Zr4Sn2CN (space group P-3m1) was studied in OFR2, where its unit-cell volume equals 139.3 Å³ and its number of atoms in the cell equals 8. Within MACE-MPA-0 (machine-learned potential), cubic CaYCu4 (space group F-43m) is found to have a unit-cell volume of 419.4 Å³, a number of formula units Z of 4 and a volume per atom of 17.47 Å³. tetragonal TiWSn2 (space group P4/n) was studied in r²SCAN, where its unit-cell volume equals 1724 Å³ and its number of atoms in the cell equals 80. BAl4N2P3 (space group I-4m2) was studied in PBEsol, where its unit-cell volume equals 282.5 Å³ and its number of formula units Z equals 2. Within r²SCAN+D3(BJ), trigonal Ta2Sn3Te10 (space group P-3m1) is found to have a unit-cell volume (Z = 1) of 457.3 Å³. Within r²SCAN0, D-type Er2S3 is found to have a unit-cell volume (Z = 6) of 689.4 Å³ and a volume per atom of 22.98 Å³. Within LDA, monoclinic Al2B4N5P (space group Cm) is found to have a unit-cell volume of 236.3 Å³ and a number of atoms in the cell of 24. Within r²SCAN, trigonal Sc18Hf4Zn41 (space group P3) is found to have a unit-cell volume (Z = 1) of 1080 Å³ and a volume per atom of 17.15 Å³. Within SCAN+rVV10, monoclinic SiSe2 (space group P2_1/c) is found to have a unit-cell volume (12 atoms) of 319.2 Å³. V3O (space group C2/m) was studied in PBEsol, where its unit-cell volume equals 87.28 Å³ and its number of atoms in the cell equals 8. trigonal MgTiWO6 (space group P3) was studied in r²SCAN, where its unit-cell volume (Z = 1) equals 94.50 Å³. Within PET-MAD-S 1.6 (machine-learned potential), orthorhombic Zr3Ru (space group Immm) is found to have a unit-cell volume of 161.3 Å³ and a number of atoms in the cell of 8.